Computed values

HSE06 + SOC run on Na2La2Ti3O10 in I4/mmm, holes finished: Seebeck coefficient at 300 K and a carrier concentration of 1e+18 cm⁻³ = 739 uV/K, Seebeck coefficient at 300 K and a carrier concentration of 1e+19 cm⁻³ = 541 uV/K, Seebeck coefficient at 300 K and a carrier concentration of 1e+20 cm⁻³ = 348 uV/K, Seebeck coefficient at 300 K and a carrier concentration of 1e+21 cm⁻³ = 173 uV/K
HSE06 + SOC run on Ca3LaP2N in Immm, electron carriers finished: Seebeck coefficient at 300 K and a carrier concentration of 1e+18 cm⁻³ = -394 uV/K, Seebeck coefficient at 300 K and a carrier concentration of 1e+19 cm⁻³ = -204 uV/K, Seebeck coefficient at 300 K and a carrier concentration of 1e+20 cm⁻³ = -63 uV/K
HSE06 + SOC run on niobium titanium phosphate in R3c, electron carriers (remark: The electrons are so heavy that they may hop rather than move in bands, which the calculation assumes) finished: Seebeck coefficient at 300 K and a carrier concentration of 1e+18 cm⁻³ = -731 uV/K, Seebeck coefficient at 300 K and a carrier concentration of 1e+19 cm⁻³ = -533 uV/K, Seebeck coefficient at 300 K and a carrier concentration of 1e+20 cm⁻³ = -336 uV/K, Seebeck coefficient at 300 K and a carrier concentration of 1e+21 cm⁻³ = -145 uV/K
HSE06 + SOC run on Zn2MoO4(SeO3) in P2_1, electron carriers finished: Seebeck coefficient at 300 K and a carrier concentration of 1e+18 cm⁻³ = -680 uV/K, Seebeck coefficient at 300 K and a carrier concentration of 1e+19 cm⁻³ = -483 uV/K, Seebeck coefficient at 300 K and a carrier concentration of 1e+20 cm⁻³ = -293 uV/K, Seebeck coefficient at 300 K and a carrier concentration of 1e+21 cm⁻³ = -133 uV/K
HSE06 + SOC run on mercury(II) hydroxide fluoride in P2_12_12_1, mobile holes (h⁺) finished: Seebeck coefficient at 300 K and a carrier concentration of 1e+18 cm⁻³ = 626 uV/K, Seebeck coefficient at 300 K and a carrier concentration of 1e+19 cm⁻³ = 430 uV/K, Seebeck coefficient at 300 K and a carrier concentration of 1e+20 cm⁻³ = 247 uV/K, Seebeck coefficient at 300 K and a carrier concentration of 1e+21 cm⁻³ = 107 uV/K
r2SCAN + SOC run on BiMgTeO6 in P-31c, electron carriers (remark: The undoped crystal's own electrons and holes change the coefficient by 10 μV/K or more up to 10²¹ per cm³ at 300 K, up to 10²¹ at 600 K and up to 10²¹ at 900 K, and the second set's often at heavier doping and lower temperature too. Those values, of which some even have their sign reversed, hang on the overlap, and on giving electrons and holes the same relaxation time. r2SCAN can close a real gap. HSE06 gives these bands no gap) finished: Seebeck coefficient at 300 K and a carrier concentration of 1e+18 cm⁻³ = 3 uV/K, Seebeck coefficient at 300 K and a carrier concentration of 1e+19 cm⁻³ = 3 uV/K, Seebeck coefficient at 300 K and a carrier concentration of 1e+20 cm⁻³ = 0 uV/K, Seebeck coefficient at 300 K and a carrier concentration of 1e+21 cm⁻³ = -23 uV/K
r2SCAN + SOC run on Sr2IrNbO6 in C2/m, electron carriers finished: Seebeck coefficient at 300 K and a carrier concentration of 1e+18 cm⁻³ = -601 uV/K, Seebeck coefficient at 300 K and a carrier concentration of 1e+19 cm⁻³ = -404 uV/K, Seebeck coefficient at 300 K and a carrier concentration of 1e+20 cm⁻³ = -212 uV/K, Seebeck coefficient at 300 K and a carrier concentration of 1e+21 cm⁻³ = -54 uV/K
HSE06 + SOC run on CaSeO3 in P21/c, electrons finished: Seebeck coefficient at 300 K and a carrier concentration of 1e+18 cm⁻³ = -590 uV/K, Seebeck coefficient at 300 K and a carrier concentration of 1e+19 cm⁻³ = -392 uV/K, Seebeck coefficient at 300 K and a carrier concentration of 1e+20 cm⁻³ = -198 uV/K, Seebeck coefficient at 300 K and a carrier concentration of 1e+21 cm⁻³ = -62 uV/K
HSE06 + SOC run on Ba2Sr2P2O in I4/mmm, electrons finished: Seebeck coefficient at 300 K and a carrier concentration of 1e+18 cm⁻³ = -355 uV/K, Seebeck coefficient at 300 K and a carrier concentration of 1e+19 cm⁻³ = -171 uV/K, Seebeck coefficient at 300 K and a carrier concentration of 1e+20 cm⁻³ = -51 uV/K
HSE06 + SOC run on defect chalcopyrite ZnGa2Te4 in I-4, electrons finished: Seebeck coefficient at 300 K and a carrier concentration of 1e+18 cm⁻³ = -415 uV/K, Seebeck coefficient at 300 K and a carrier concentration of 1e+19 cm⁻³ = -236 uV/K, Seebeck coefficient at 300 K and a carrier concentration of 1e+20 cm⁻³ = -113 uV/K, Seebeck coefficient at 300 K and a carrier concentration of 1e+21 cm⁻³ = -42 uV/K
HSE06 + SOC run on Cd2UO5 in C2/c, mobile holes (h⁺) finished: Seebeck coefficient at 300 K and a carrier concentration of 1e+18 cm⁻³ = 691 uV/K, Seebeck coefficient at 300 K and a carrier concentration of 1e+19 cm⁻³ = 493 uV/K, Seebeck coefficient at 300 K and a carrier concentration of 1e+20 cm⁻³ = 296 uV/K, Seebeck coefficient at 300 K and a carrier concentration of 1e+21 cm⁻³ = 104 uV/K
r2SCAN + SOC run on Cs3Bi in Fm-3m, holes (remark: The undoped crystal's own electrons and holes change the coefficient by 10 μV/K or more up to 10¹⁸ per cm³ at 600 K and up to 10¹⁹ at 900 K, and the second set's often at heavier doping and lower temperature too. Those values, of which some even have their sign reversed, hang on the gap, and on giving electrons and holes the same relaxation time. r2SCAN usually makes a gap too narrow. HSE06 gives these bands a gap of 0.54 eV) finished: Seebeck coefficient at 300 K and a carrier concentration of 1e+18 cm⁻³ = 545 uV/K, Seebeck coefficient at 300 K and a carrier concentration of 1e+19 cm⁻³ = 348 uV/K, Seebeck coefficient at 300 K and a carrier concentration of 1e+20 cm⁻³ = 166 uV/K, Seebeck coefficient at 300 K and a carrier concentration of 1e+21 cm⁻³ = 52 uV/K
r2SCAN + SOC run on Sr3CaHf4O12 in Pm, electron carriers finished: Seebeck coefficient at 300 K and a carrier concentration of 1e+18 cm⁻³ = -472 uV/K, Seebeck coefficient at 300 K and a carrier concentration of 1e+19 cm⁻³ = -280 uV/K, Seebeck coefficient at 300 K and a carrier concentration of 1e+20 cm⁻³ = -126 uV/K, Seebeck coefficient at 300 K and a carrier concentration of 1e+21 cm⁻³ = -49 uV/K
r2SCAN + SOC run on Ga3AlSb4 in P-43m, electron carriers (remark: The undoped crystal's own electrons and holes change the coefficient by 10 μV/K or more up to 10¹⁸ per cm³ at 600 K and up to 10¹⁹ at 900 K, and the second set's often at heavier doping and lower temperature too. Those values hang on the gap, and on giving electrons and holes the same relaxation time. r2SCAN usually makes a gap too narrow. HSE06 gives these bands a gap of 0.83 eV) finished: Seebeck coefficient at 300 K and a carrier concentration of 1e+18 cm⁻³ = -373 uV/K, Seebeck coefficient at 300 K and a carrier concentration of 1e+19 cm⁻³ = -187 uV/K, Seebeck coefficient at 300 K and a carrier concentration of 1e+20 cm⁻³ = -62 uV/K, Seebeck coefficient at 300 K and a carrier concentration of 1e+21 cm⁻³ = -34 uV/K
HSE06 + SOC run on h-BN in P63/mmc, holes finished: Seebeck coefficient at 300 K and a carrier concentration of 1e+18 cm⁻³ = 735 uV/K, Seebeck coefficient at 300 K and a carrier concentration of 1e+19 cm⁻³ = 537 uV/K, Seebeck coefficient at 300 K and a carrier concentration of 1e+20 cm⁻³ = 339 uV/K, Seebeck coefficient at 300 K and a carrier concentration of 1e+21 cm⁻³ = 142 uV/K
r2SCAN + SOC run on neodymium oxychloride in P4/nmm, mobile holes (h⁺) finished: Seebeck coefficient at 300 K and a carrier concentration of 1e+18 cm⁻³ = 756 uV/K, Seebeck coefficient at 300 K and a carrier concentration of 1e+19 cm⁻³ = 558 uV/K, Seebeck coefficient at 300 K and a carrier concentration of 1e+20 cm⁻³ = 365 uV/K, Seebeck coefficient at 300 K and a carrier concentration of 1e+21 cm⁻³ = 188 uV/K
r2SCAN + SOC run on BaBi2O5 in Cmcm, electron carriers (remark: The undoped crystal's own electrons and holes change the coefficient by 10 μV/K or more up to 10²⁰ per cm³ at 300 K, up to 10²⁰ at 600 K and up to 10²¹ at 900 K, and the second set's often at heavier doping and lower temperature too. Those values hang on the overlap, and on giving electrons and holes the same relaxation time. r2SCAN can close a real gap. HSE06 gives these bands no gap) finished: Seebeck coefficient at 300 K and a carrier concentration of 1e+18 cm⁻³ = -11 uV/K, Seebeck coefficient at 300 K and a carrier concentration of 1e+19 cm⁻³ = -21 uV/K, Seebeck coefficient at 300 K and a carrier concentration of 1e+20 cm⁻³ = -70 uV/K, Seebeck coefficient at 300 K and a carrier concentration of 1e+21 cm⁻³ = -23 uV/K
HSE06 + SOC run on magnesium tetrachloroaluminate in C2/c, mobile holes (h⁺) (remark: The holes are so heavy that they may hop rather than move in bands, which the calculation assumes) finished: Seebeck coefficient at 300 K and a carrier concentration of 1e+18 cm⁻³ = 744 uV/K, Seebeck coefficient at 300 K and a carrier concentration of 1e+19 cm⁻³ = 546 uV/K, Seebeck coefficient at 300 K and a carrier concentration of 1e+20 cm⁻³ = 348 uV/K, Seebeck coefficient at 300 K and a carrier concentration of 1e+21 cm⁻³ = 152 uV/K
r2SCAN + SOC run on Na3Sn2ClF6 in R-3c, mobile holes (h⁺) finished: Seebeck coefficient at 300 K and a carrier concentration of 1e+18 cm⁻³ = 686 uV/K, Seebeck coefficient at 300 K and a carrier concentration of 1e+19 cm⁻³ = 488 uV/K, Seebeck coefficient at 300 K and a carrier concentration of 1e+20 cm⁻³ = 290 uV/K, Seebeck coefficient at 300 K and a carrier concentration of 1e+21 cm⁻³ = 102 uV/K
r2SCAN + SOC run on SrIn in Fdd2, electrons (remark: The undoped crystal's own electrons and holes change the coefficient by 10 μV/K or more up to 10²⁰ per cm³ at 300 K, up to 10²⁰ at 600 K and up to 10²¹ at 900 K, and the second set's often at heavier doping and lower temperature too. Those values hang on the overlap, and on giving electrons and holes the same relaxation time. r2SCAN can close a real gap. HSE06 gives these bands no gap) finished: Seebeck coefficient at 300 K and a carrier concentration of 1e+18 cm⁻³ = -39 uV/K, Seebeck coefficient at 300 K and a carrier concentration of 1e+19 cm⁻³ = -40 uV/K, Seebeck coefficient at 300 K and a carrier concentration of 1e+20 cm⁻³ = -47 uV/K, Seebeck coefficient at 300 K and a carrier concentration of 1e+21 cm⁻³ = -48 uV/K
HSE06 + SOC run on AgCuCdSiTe4 in I-4, mobile holes (h⁺) finished: Seebeck coefficient at 300 K and a carrier concentration of 1e+18 cm⁻³ = 445 uV/K, Seebeck coefficient at 300 K and a carrier concentration of 1e+19 cm⁻³ = 253 uV/K, Seebeck coefficient at 300 K and a carrier concentration of 1e+20 cm⁻³ = 93 uV/K, Seebeck coefficient at 300 K and a carrier concentration of 1e+21 cm⁻³ = 33 uV/K
HSE06 + SOC run on α-LaS2 in P21/c, holes finished: Seebeck coefficient at 300 K and a carrier concentration of 1e+18 cm⁻³ = 584 uV/K, Seebeck coefficient at 300 K and a carrier concentration of 1e+19 cm⁻³ = 387 uV/K, Seebeck coefficient at 300 K and a carrier concentration of 1e+20 cm⁻³ = 196 uV/K, Seebeck coefficient at 300 K and a carrier concentration of 1e+21 cm⁻³ = 39 uV/K
HSE06 + SOC run on TaON in I41md, electrons finished: Seebeck coefficient at 300 K and a carrier concentration of 1e+18 cm⁻³ = -421 uV/K, Seebeck coefficient at 300 K and a carrier concentration of 1e+19 cm⁻³ = -227 uV/K, Seebeck coefficient at 300 K and a carrier concentration of 1e+20 cm⁻³ = -75 uV/K
r2SCAN + SOC run on CuSe2Cl in P2_1/c, electron carriers (remark: The undoped crystal's own electrons and holes change the coefficient by 10 μV/K or more up to 10¹⁸ per cm³ at 600 K and up to 10¹⁹ at 900 K, and the second set's often at heavier doping and lower temperature too. Those values hang on the gap, and on giving electrons and holes the same relaxation time. r2SCAN usually makes a gap too narrow) finished: Seebeck coefficient at 300 K and a carrier concentration of 1e+18 cm⁻³ = -485 uV/K, Seebeck coefficient at 300 K and a carrier concentration of 1e+19 cm⁻³ = -290 uV/K, Seebeck coefficient at 300 K and a carrier concentration of 1e+20 cm⁻³ = -124 uV/K